DFT results

We ran optB88-vdW on Ca3PIBr2 [P4/mmm] and found that its volume of the conventional unit cell (7 atoms) is 210.4 Å³ and its volume per atom is 30.06 Å³.
When BaHfAsBi [R3m] is calculated with PBE, the volume of the conventional unit cell (hexagonal axes) is 365.4 Å³ and the number of atoms in the cell is 12.